Calculated properties

According to DFT-HSE06, a neutral iridium vacancy defect (12-fold site) in YIr6Ge3Si (P-6m2) (33-atom cell, from the pure elements) (remark: doubtful: it includes the strain energy of another functional's geometry) has a defect formation energy of 1.52 eV.
At the DFT-r2SCAN level, a neutral O vacancy in Ca2ScSbO6 (P21/c) (O-rich) shows a defect formation energy of 4.66 eV.
At the PET-MAD-S 1.6 (machine-learned potential) level, a neutral hafnium vacancy defect in Mg3HfPd4 (P4/mmm) (32-atom cell, from the pure elements) shows a defect formation energy of 2.08 eV.
According to revTPSS, a neutral Ga-on-Se antisite (site 4 of 7) in In5Ga3TeSe7 (Pm) (32-atom cell, from the pure elements) (remark: doubtful: it includes the strain energy of another functional's geometry) has a defect formation energy of 2.74 eV.
At the DFT-r2SCAN level, a neutral osmium vacancy defect in Er8Os5Ag3 (Pm-3m) (Os-rich) shows a defect formation energy of 0.44 eV.
At the DFT-r2SCAN level, neutral interstitial oxygen in MgCdIn4O8 (C2/m) (28-atom cell, from the pure elements) shows a defect formation energy of 1.51 eV.
According to HSE06+D3(BJ), a neutral selenium vacancy defect (site 1 of 9) in Hf3Ti2Se9Te (P3m1) (45-atom cell, from the pure elements) (remark: doubtful: it includes the strain energy of another functional's geometry) has a defect formation energy of 4.55 eV.
According to r2SCAN+rVV10, a neutral Se vacancy in WMoSe4 (P-6m2) (site 2i at 2/3 1/3 0.37, Se-rich) has a defect formation energy of 3.04 eV.
At the PET-OMat-S (machine-learned potential) level, a neutral selenium vacancy defect (site 4 of 9) in Ta2Se9 (P-1) (44-atom cell, Ta-rich) (remark: doubtful: it includes the strain energy of another functional's geometry) shows a defect formation energy of -0.37 eV.
At the DFT-PBEsol level, neutral mercury on the calcium site in SrCaHgP2 (Cmc2_1) (30-atom cell, from the pure elements) shows a defect formation energy of 3.16 eV.
According to r2SCAN+U, a neutral molybdenum vacancy defect in rutile molybdenum(IV) oxide (P4_2/mnm) (Mo-rich) has a defect formation energy of 4.99 eV.
According to DFT-r2SCAN, a neutral zirconium vacancy defect in Zr5GeSb3 (P6_3/mcm) (site 4d at 1/3 2/3 0, Zr-rich) has a defect formation energy of 1.60 eV.
According to PET-OMAD-S+D3(BJ) (machine-learned potential), neutral scandium on the aluminum site in Sc2GaAl2N5 (R-3m) (40-atom cell, from the pure elements) has a defect formation energy of -1.23 eV.
At the DFT-PBEsol level, a neutral germanium vacancy defect in ordered BaSn0.5Ge0.5 (P2_1/m) (32-atom cell, from the pure elements) shows a defect formation energy of 1.68 eV.
According to DFT (LDA), neutral interstitial antimony in ordered GaAs0.25Sb0.75 (Cm) (32-atom cell, from the pure elements) (remark: doubtful: it includes the strain energy of another functional's geometry) has a defect formation energy of 2.50 eV.
At the PET-OMat-S+D3(BJ) (machine-learned potential) level, neutral arsenic on the gallium site (site 1 of 3) in In3Ga3As2Sb4 (P3m1) (36-atom cell, from the pure elements) shows a defect formation energy of 1.29 eV.